Simulation summary

Y4O4Te3 (space group Amm2) by r²SCAN => energy above hull (E_hull) 105 meV atom⁻¹, crystal binding energy relative to isolated atoms 6.00 eV/atom, D_calc 5.96 g/cm3, formation enthalpy with spin-orbit coupling -2.850 eV/atom
strontium cadmium phosphide (Sr2CdP2) (space group Cmc21) by r2SCAN+rVV10 => energy above hull (E_hull) 0.0 meV atom⁻¹, crystal binding energy relative to isolated atoms 3.56 eV/atom, D_calc 4.35 g/cm3